First-principles data

rhombohedral Ge3Te4 [R-3m] by DFT-r2SCAN → volume of the conventional unit cell (hexagonal axes) 589.5 Å³, number of atoms in the cell 21
orthorhombic LiGaTaS4 (lithium gallium tantalum sulfide) [Imma] by MACE-MPA-0 (machine-learned potential) → volume of the conventional unit cell 554.5 Å³, number of atoms in the cell 28
orthorhombic KCeFeSe3 (potassium cerium iron selenide) [Cmcm] by r2SCAN+rVV10 → volume of the conventional unit cell (Z = 4) 671.0 Å³, volume per atom 27.96 Å³
orthorhombic Hf-Ni-Be compound HfNiBe [Pnma] by DFT-r2SCAN → volume of the conventional unit cell (Z = 4) 157.9 Å³
hexagonal LaCuSi (lanthanum copper silicide) [P63/mmc] by DFT-r2SCAN → volume of the conventional unit cell 128.8 Å³, number of atoms in the cell 6
orthorhombic TaNb2Si6 (tantalum niobium silicide) [C222] by DFT-r2SCAN → volume of the conventional unit cell (18 atoms) 261.1 Å³, volume per atom 14.51 Å³
monoclinic CdPb5Se6 (cadmium lead selenide) [C2/m] by PET-OMAD-S (machine-learned potential) → volume of the conventional unit cell 656.5 Å³, number of formula units Z 2, volume per atom 27.35 Å³
rhombohedral Li6UO6 (lithium uranium oxide) [R-3m] by DFT-r2SCAN → volume of the conventional unit cell (hexagonal axes) 445.8 Å³, number of atoms in the cell 39
cubic Ti-Ru-Fe-Al compound TiRuFeAl [F-43m] by PET-OMat-S (machine-learned potential) → volume of the conventional unit cell 213.1 Å³, number of formula units Z 4, volume per atom 13.32 Å³
monoclinic MgIrBr6 (magnesium iridium bromide) [C2] by DFT-r2SCAN → volume of the conventional unit cell 458.7 Å³, number of atoms in the cell 16
tetragonal Cd2SSe [P-4m2] by RPBE → volume of the conventional unit cell (4 atoms) 115.2 Å³
diamond-cubic Ge [Fd-3m] by MACE-MPA-0 (machine-learned potential) → volume of the conventional unit cell 187.1 Å³, number of atoms in the cell 8, volume per atom 23.38 Å³
tetragonal PbCaRu2O6 (lead calcium ruthenium oxide) [I-42m] by DFT-PBE → volume of the conventional unit cell (Z = 2) 243.3 Å³
monoclinic Au-In-Sn-Bi compound Au4In4SnBi3 [Pm] by PET-MAD-S 1.6 (machine-learned potential) → volume of the conventional unit cell 306.7 Å³, number of atoms in the cell 12
NaW2S4 [P2/m] by DFT-PBEsol → volume of the conventional unit cell 131.5 Å³, number of atoms in the cell 7
orthorhombic HfTi2ZrO8 (hafnium titanium zirconium oxide) [Imm2] by DFT-HSE06 → volume of the conventional unit cell (24 atoms) 274.4 Å³
hexagonal KICl2 [P63/mmc] by PET-OMAD-S (machine-learned potential) → volume of the conventional unit cell 328.5 Å³, number of formula units Z 2
HfAu5Ag2 [Fmmm] by DFT-PBEsol → volume of the conventional unit cell (Z = 4) 551.3 Å³
Ca4LaO(BO3)3 [Cm] by RPBE → volume of the conventional unit cell (Z = 2) 494.3 Å³, volume per atom 13.73 Å³
cubic Nb-W compound Nb3W [Fm-3m] by r2SCAN+rVV10 → volume of the conventional unit cell (Z = 4) 275.4 Å³
TaNbBi2 [C2] by PET-OMat-S+D3(BJ) (machine-learned potential) → volume of the conventional unit cell 539.5 Å³, number of formula units Z 6
rhombohedral Y-Pd compound Y3Pd4 [R-3] by DFT-r2SCAN → volume of the conventional unit cell (hexagonal axes) 865.2 Å³, number of atoms in the cell 42
WN [P63mc] by DFT-PBE → volume of the conventional unit cell 165.3 Å³, number of formula units Z 8, volume per atom 10.33 Å³
orthorhombic NbP3 (niobium phosphide) [Pnma] by DFT-r2SCAN → volume of the conventional unit cell 283.5 Å³, number of formula units Z 4
Cu2HfO3 [P-62m] by DFT-r2SCAN → volume of the conventional unit cell (Z = 4) 321.8 Å³
tetragonal Mg-Zn-Ga compound MgZnGa [I4mm] by WC → volume of the conventional unit cell (Z = 2) 105.4 Å³, volume per atom 17.56 Å³
elpasolite Cs2KInF6 [Fm-3m] by DFT-PBE → volume of the conventional unit cell (Z = 4) 842.8 Å³, volume per atom 21.07 Å³
TiPoO4 [P21] by r2SCANh → volume of the conventional unit cell 143.9 Å³, number of atoms in the cell 12, volume per atom 11.99 Å³
tetragonal Ni-Fe-Pt compound Ni3FePt4 [P4/mmm] by DFT-PBEsol → volume of the conventional unit cell 103.9 Å³, number of formula units Z 1, volume per atom 12.99 Å³
monoclinic Ge5STe4 [C2/m] by DFT-PBEsol → volume of the conventional unit cell 485.9 Å³, number of formula units Z 2, volume per atom 24.30 Å³
monoclinic NaTl2InBr4 (sodium thallium indium bromide) [P2/m] by PET-MAD-S 1.6 (machine-learned potential) → volume of the conventional unit cell 274.4 Å³, number of atoms in the cell 8
AlTiTaO6 [P2] by DFT-r2SCAN → volume of the conventional unit cell 182.2 Å³, number of formula units Z 2